Calculated properties

formula  system  method  net spin moment of the cell [μB]  largest spin moment on one atom [μB]
antarcticite (CaH₁₂O₆Cl₂)  neutral Cl vacancy, calculated in a cell of 42 atoms  r²SCAN  1  0.017